formula; symmetry; system; functional; electronic heat capacity coefficient γ [mJ/(mol K²)]
LuTiZr6; P-6m2; -; PBEsol+DMFT; 14.680
V2MoSe2Te4; P3m1, trigonal; -; PBEsol+DMFT; 41.067
V2IrNi2Si4 (vanadium iridium nickel silicide); P3m1, trigonal; -; PBEsol+DMFT; 39.204
intermetallic V7Ru; I4/mmm, tetragonal; -4.5% uniaxial strain along [001], other dimensions held; PBEsol+DMFT; 20.552
V4CuTe8 (vanadium copper telluride); F-43m, cubic; -; PBEsol+DMFT; 128.76
TiVInC; P-3m1; -; PBEsol+DMFT; 7.488
intermetallic CoGaAl; P42/mmc, tetragonal; -; PBEsol+DMFT; 4.590
Co2Ag2Ir3; Cm; +0.8% biaxial strain in the (001) plane; PBEsol+DMFT; 59.626
HfMo2N (hafnium molybdenum nitride); Cmmm, orthorhombic; -; PBEsol+DMFT; 8.748
BaSrRhGe; R3m; -; PBEsol+DMFT; 14.280
Ta2Ir3Co3; P-6m2; -; PBEsol+DMFT; 18.136
IrCoAl2; P4/mmm; -; PBEsol+DMFT; 6.580